DFT (r2SCAN) run on La8SnBi5 (I-4) finished: unit-cell volume (Z = 2) = 971.9 Å³
hybrid DFT (HSE06) run on In2AuBi3 (Cm) finished: unit-cell volume (12 atoms) = 339.6 Å³